First-principles data

LiInI in C2/m; DFT-r2SCAN; conventional cell volume (Z = 8): 804.0 Å³
Zn3GeN in Pm-3m; PET-MAD-S 1.6 (machine-learned potential); conventional cell volume (5 atoms): 70.28 Å³; volume per atom: 14.06 Å³
BaAuInGe2 in I-4m2; DFT-PBEsol; conventional cell volume: 236.1 Å³; number of formula units Z: 2
orthorhombic Cr-Co-Ga compound Cr2CoGa in Immm, #71; DFT-r2SCAN; conventional cell volume (8 atoms): 100.6 Å³
tetragonal Y-Sc-Pd compound YSc2Pd3 in P4/mmm, #123; DFT-PBEsol; conventional cell volume: 110.9 Å³; number of formula units Z: 1
rock-salt PbSe in Fm-3m; MACE-MPA-0 (machine-learned potential); conventional cell volume: 241.7 Å³; number of atoms in the cell: 8; volume per atom: 30.22 Å³
monoclinic In5PAs4 in Cm, #8; DFT-PBE; conventional cell volume: 579.0 Å³; number of formula units Z: 2; volume per atom: 28.95 Å³
monoclinic TiTa2VS8 (titanium tantalum vanadium sulfide) in P2/m, #10; r2SCAN+D3(BJ); conventional cell volume (12 atoms): 228.9 Å³
tetragonal Ca-La-Pd compound CaLaPd in I4mm, #107; rSCAN; conventional cell volume: 179.5 Å³; number of atoms in the cell: 6
Nb4SeTe7 in Pm; rev-vdW-DF2; conventional cell volume: 314.9 Å³; number of atoms in the cell: 12; volume per atom: 26.24 Å³
monoclinic V2Se2BrCl in Pm, #6; HSE06+D3(BJ); conventional cell volume: 125.8 Å³; number of formula units Z: 1
rhombohedral barium titanate; DFT (LDA); conventional cell volume (hexagonal axes): 186.9 Å³; number of formula units Z: 3